Calculated properties

| Compound | Space group | Method | Remark | ΔHf [eV per atom] |
|---|---|---|---|---|
| C₂CaCoO₆ | #148 | r2SCAN+U | - | -2.0 |
| BaSrZn2Si2 | P4mm | AM05 | doubtful: it includes the strain energy of another functional's geometry | -0.4 |
| HgLi₂S₂ | #139 | r2SCANh | - | -1.0 |
| BaMn₂Si₂ | #139 | vdW-DF2 | doubtful: it includes the strain energy of another functional's geometry | -0.2 |
| Al₆Cu₅Mn | #71 | DFT (r2SCAN) | - | -0.2 |
| C₃Ge₃Sn₂ | #42 | hybrid DFT (HSE06) | - | 0.7 |
| Be₃CdSe₄ | #215 | DFT (r2SCAN) | - | -0.8 |
| Sr2Ga7Ge | P-4m2 | DFT (r2SCAN) | - | -0.4 |